Calculated properties

NbFe9Al2 [P4/mmm]
functional: DFT-r2SCAN
plasma frequency: 2.96 eV
square root of the mean-square Fermi velocity: 3.29 ×10⁵ m/s
product of resistivity and mean free path: 21.0 ×10⁻¹⁶ Ω m²
ħω_p,min: 2.38 eV
largest principal value of ω_p: 3.22 eV
resistivity scaling figure of merit ρλ for the best axis: 17.8 ×10⁻¹⁶ Ω m²

F₂HKMg [P6₃/mmc]
functional: the Bethe-Salpeter equation (on r²SCAN's bands)
BSE-calculated electron–hole binding energy of the lowest-lying spin-singlet exciton: 1.237 eV
exciton singlet–triplet splitting: 495.4 meV
lowest bright exciton oscillator strength for optimally polarised light: 10.5 per nm³
total oscillator strength f_tot of the first bright exciton: 7.01 per nm³
energy of the first non-dark singlet exciton relative to the lowest singlet: 249 meV
E(first bright exciton) − E(S_1): 249 meV

Br₆Cs₃Sb [P4₂/m]
functional: r²SCAN+rVV10 shifted to the HSE06 gap
n_o(589 nm): 2.07
index of refraction along c at a wavelength of 589 nm: 2.06

Ca₂PPt [Amm2]
functional: DFT-r2SCAN
C_abs/V of a small sphere in water (400–700 nm): 13 μm²/μm³
C_abs/V of a small sphere in water (700–1350 nm): 8.6 μm²/μm³

ordered Zn₀.₅Hg₀.₅Te [P3m1], +1.5% (112̄0) biaxial strain
functional: SevenNet-l3i5 (machine-learned potential)
min. optical phonon freq. at Γ (imag. as negative): 20.12 cm-1

Co6Ni2AgAl6 [Fmmm]
functional: PET-OMat-S (machine-learned potential)
cell volume per atom: 12.3 Å^3/atom

Fr2TlFeO4 [I-4]
functional: DFT-HSE06
computed energy gap: 2.58 eV

Cs₄DyPr₃S₈ [R3̄m]
functional: r²SCAN+rVV10
formation energy from the elements: -2.13 eV atom⁻¹

Pm3̄m BaMoO₃ (100)/Fd3̄m Si (100) interface
functional: r²SCAN+rVV10
shortest distance across the interface: 2.44 angstrom
interface dipole potential: -2.51 eV

FeNi [Pmma]
functional: DFT-r2SCAN
Re ε_r at 633 nm wavelength: 1.7
imaginary relative permittivity (2nk) at 633 nm: 28

Ru₃W₅ [Cmmm]
functional: DFT-PBEsol
Debye characteristic temperature from elastic data: 368.6 K

MnNb2O6 [C2/m]
functional: r²SCAN+U
total magnetic moment per atom: 0.00 μB/atom

Y2AlSi2 [Immm]
functional: DFT-PBEsol
min. optical phonon freq. at Γ (imag. as negative): 143.4 cm-1

Sr3LaTe4 [Cmmm]
functional: r²SCAN+rVV10
C_abs/V of a small sphere in water (400–700 nm): 1.6 μm²/μm³
C_abs/V of a small sphere in water (700–1350 nm): 10 μm²/μm³

Ba₃Lu₄O₉ [R3̄]
functional: DFT-PBEsol
min. optical phonon freq. at Γ (imag. as negative): -115.5 cm-1
average electronic part of the relative permittivity: 4.418
static refractive index n(0) averaged over directions: 2.102
n_e − n_o: 0.050

Sc2RhIr [P4/mmm]
functional: DFT-r2SCAN
Sc 3d partial density of states at the Fermi level per eV per Sc atom: 0.15
Rh 4d partial density of states at the Fermi level per eV per Rh atom: 0.22
Ir 5d partial density of states at the Fermi level per eV per Ir atom: 0.26

Al₅Pd [I4/mcm], Ni replacing Pd, 1 out of 8
functional: DFT-PBEsol
electronic density of states near the Fermi level (within about 0.4 eV): 0.278 states/eV per atom

amorphous Ge8Se60Te32
functional: r²SCAN with HSE06's shift
remark: a learned potential made the glass
refractive index at 1550 nm: 3.473

LiAlSe2 [I-42d]
functional: DFT-r2SCAN
formation energy from the elements: -1.27 eV atom⁻¹

monoclinic F₆InKRb₂, CB electrons
functional: HSE06 + SOC
thermoelectric power at 900 K and a carrier density of 1e+18 cm⁻³: -562 uV/K
thermoelectric power at 900 K and a carrier density of 1e+19 cm⁻³: -365 uV/K
thermoelectric power at 900 K and a carrier density of 1e+20 cm⁻³: -179 uV/K

CaAgSb [P63/mmc]
functional: r²SCAN+rVV10
interband ε_2 at 0.5 eV: 0.01
interband ε_2 at 0.75 eV: 0.54
interband ε_2 at 1 eV: 1.9
interband ε_2 at 1.25 eV: 2.5
interband ε_2 at 1.5 eV: 3.9
interband ε_2 at 2 eV: 16

LiZnSBr [P3m1]
functional: DFT-PBEsol
computed minimum direct energy gap: 2.465 eV

WPd12Al3 [P4/mmm]
functional: DFT-r2SCAN
formation energy from the elements: -0.48 eV atom⁻¹

Nb₈RhTi₂ [C2/m]
functional: DFT-r2SCAN
unscreened free-electron (Drude) plasma energy: 4.07 eV
minimum unscreened ħω_p over polarizations: 3.86 eV
energy of the lowest-lying plasmon: 10.61 eV
−ε′/ε″ (633 nm): 0.46
solar absorptance at zero transmittance: 31 %
T_lum (film thickness 10 nm): 20 %

AuCaGaSr [Amm2]
functional: DFT-r2SCAN
density of states at the Fermi level with spin-orbit coupling: 0.71 per eV per atom

In2Al2P3As [P-4m2], +3% uniaxial strain along [110]
functional: PET-MAD-S 1.6 (machine-learned potential)
E_strain: 4.714 meV atom⁻¹
axial stress under uniaxial loading (tensile positive): 2.176 GPa

Li5HF4 [R-3m]
functional: DFT-r2SCAN
cell volume per atom: 8.0 Å^3/atom

211 MAX phase AlCV₂
functional: DFT-r2SCAN
cell volume per atom: 11.8 Å^3/atom

CaLa4Se5 [I4/m]
functional: r²SCAN+rVV10
La NQCC (absolute value): 5.65 MHz
La NQR frequency ν_NQR (highest line): 1.19 MHz

beta-Si₂Sr
functional: HSE06 + SOC
300 K thermoelectric power (TEP) without doping: -1 uV/K
600 K thermoelectric power (TEP) without doping: -3 uV/K
900 K thermoelectric power (TEP) without doping: -3 uV/K

MoO3-II [P21/m], S on O's site, site 2e at 0.6 0.25 0.18
functional: r²SCAN+rVV10 with HSE06 band edges
emission FWHM at 300 K for electron capture in charge state +4: 0.28 eV

Al₁₂FeHf₃ [P4/mmm]
functional: DFT-r2SCAN
elastic stiffness constant C11: 205 GPa
elastic stiffness constant C12: 66.2 GPa
elastic stiffness constant C13: 70.7 GPa
elastic stiffness constant C33: 186 GPa
elastic stiffness constant C44: 88.4 GPa
elastic stiffness constant C66: 76.7 GPa